PBEsol+DMFT run on Rh2In2Sn, film, in (10-10) orientation,, film thickness ~8 Å, plane indexed on the ordered lattice, Ga replacing the outermost In atoms finished: γ = 6.940 mJ/(mol K²)